PET-OMAD-S (machine-learned potential) run on InAlCu2Se4 (space group I-4, tetragonal) finished: orientation-averaged linear thermal expansion coefficient αL(300 K) = 6.596 10⁻⁶/K, Grüneisen γ(300 K) = 0.744, Cp(300 K) = 188.72 J/(mol K), S at 298.15 K = 299.28 J/(mol K)
PET-OMAD-S (machine-learned potential) run on beryllium telluride (BeTe) (space group F-43m, cubic) finished: orientation-averaged linear thermal expansion coefficient αL(300 K) = 6.987 10⁻⁶/K, Grüneisen γ(300 K) = 0.794, Cp(300 K) = 41.26 J/(mol K), S at 298.15 K = 53.28 J/(mol K) [measured: linear thermal expansion coefficient 7.66 10⁻⁶/K (zinc blende, 300 K)]
PBEsol run on La2SbAs (space group P4/mmm) finished: orientation-averaged linear thermal expansion coefficient αL(300 K) = 10.70 10⁻⁶/K, Grüneisen γ(300 K) = 1.565, Cp(300 K) = 98.60 J/(mol K), S at 298.15 K = 166.04 J/(mol K)
PBEsol run on RuZr (space group R-3m) finished: orientation-averaged linear thermal expansion coefficient αL(300 K) = 6.378 10⁻⁶/K, Grüneisen γ(300 K) = 1.636, Cp(300 K) = 47.90 J/(mol K), S at 298.15 K = 63.22 J/(mol K)
PET-OMAD-S (machine-learned potential) run on Sc3AlIr4 (space group Im-3m) finished: orientation-averaged linear thermal expansion coefficient αL(300 K) = 7.937 10⁻⁶/K, Grüneisen γ(300 K) = 1.757, Cp(300 K) = 186.16 J/(mol K), S at 298.15 K = 240.88 J/(mol K)
r2SCAN run on chalcopyrite copper gallium selenide (CuGaSe2) (space group I-42d, tetragonal) finished: orientation-averaged linear thermal expansion coefficient αL(300 K) = 9.006 10⁻⁶/K, Grüneisen γ(300 K) = 1.051, Cp(300 K) = 95.28 J/(mol K), S at 298.15 K = 144.40 J/(mol K) [measured: linear thermal expansion coefficient 5 10⁻⁶/K (chalcopyrite, along c)]
PBEsol run on Ca2MgCd3Sb4 (space group Cm) finished: orientation-averaged linear thermal expansion coefficient αL(300 K) = 14.41 10⁻⁶/K, Grüneisen γ(300 K) = 1.331, Cp(300 K) = 245.9 J/(mol K), S at 298.15 K = 431.9 J/(mol K)
PBEsol run on chalcopyrite BeSiAs2 finished: orientation-averaged linear thermal expansion coefficient αL(300 K) = 4.683 10⁻⁶/K, Grüneisen γ(300 K) = 0.641, Cp(300 K) = 81.84 J/(mol K), S at 298.15 K = 92.96 J/(mol K)